Ge1 S1 (Imma) | r²SCAN+D3(BJ) | volume of the conventional unit cell (8 atoms): 207.6 Å³ | volume per atom: 25.95 Å³
Ag3 Cu1 Zn1 (Cm) | r2SCAN | unit cell volume: 464.2 Å³ | number of formula units Z: 6 | volume per atom: 15.47 Å³
As1 Te2 Ti2 (R-3m) | r²SCAN+rVV10 | unit cell volume (hexagonal axes, 15 atoms): 345.5 Å³ | volume per atom: 23.03 Å³
Al2 Hf2 Ir2 Mn1 Ni1 (P-4m2) | vdW-DF3-opt1 | conventional cell volume (8 atoms): 116.7 Å³
C3 N12 Y8 (P21/m) | HSE06 | unit-cell volume (Z = 2): 680.8 Å³ | volume per atom: 14.80 Å³
Ga2 P1 Sb1 (P3m1) | revTPSS | unit-cell volume: 97.41 Å³ | number of formula units Z: 1 | volume per atom: 24.35 Å³
O1 Ti1 (P-62m) | r²SCAN+U | cell volume V (6 atoms): 62.88 Å³
Au3Ag5 (Pm) | EAM (force field) | unit cell volume: 135.8 Å³ | number of formula units Z: 1 | volume per atom: 16.97 Å³
F2 Pb1 (Fm-3m) | r²SCAN+rVV10 | unit-cell volume (12 atoms): 204.6 Å³ | volume per atom: 17.05 Å³
La1 O3 Y1 (P3m1) | PET-OMat-S (machine-learned potential) | cell volume V (5 atoms): 76.06 Å³ | volume per atom: 15.21 Å³
O6 Pb1 Sn1 Ti2 (Amm2) | MACE-MPA-0 (machine-learned potential) | unit-cell volume: 265.9 Å³ | number of formula units Z: 2
Ba3 O8 (P-1) | r²SCAN+rVV10 | unit cell volume (11 atoms): 180.9 Å³ | volume per atom: 16.45 Å³
C5 W1 Zr4 (R-3m) | SevenNet-0 (machine-learned potential) | unit cell volume (hexagonal axes, Z = 3): 376.1 Å³
Ag1 Pt1 Y1 (Cmcm) | optB88-vdW | volume of the conventional unit cell: 247.0 Å³ | number of formula units Z: 4 | volume per atom: 20.58 Å³
filled skutterudite ThOs4As12 | r2SCAN | unit-cell volume: 627.3 Å³ | number of formula units Z: 2
Cd1 O2 Zn1 (P4/mmm) | vdW-DF3-opt2 | unit-cell volume: 47.17 Å³ | number of formula units Z: 1
Al1 Co2 In1 (P-3m1) | MACE-MPA-0 (machine-learned potential) | unit cell volume (12 atoms): 161.4 Å³
Ga2 Zn1 (C2/m) | PET-OMAD-S (machine-learned potential) | conventional cell volume (6 atoms): 99.23 Å³
orthorhombic LaInO3 (Pnma) | PBE | conventional cell volume: 289.5 Å³ | number of atoms in the cell: 20
Al2 In1 Sb3 (I-4m2) | PBEsol | volume of the conventional unit cell: 371.9 Å³ | number of formula units Z: 2
Hg1 Pb3 S3 Se1 (R3m) | r2SCAN | unit-cell volume (hexagonal axes): 619.2 Å³ | number of formula units Z: 3
Al2 Pd3 (I4/mmm) | LDA | cell volume (10 atoms): 137.7 Å³
O1 Si1 Ti3 (Cmcm) | SevenNet-0 (machine-learned potential) | unit-cell volume: 260.4 Å³ | number of formula units Z: 4 | volume per atom: 13.02 Å³
F8 Fe1 Sn1 (C2/m) | r²SCAN+U | conventional cell volume: 252.8 Å³ | number of formula units Z: 2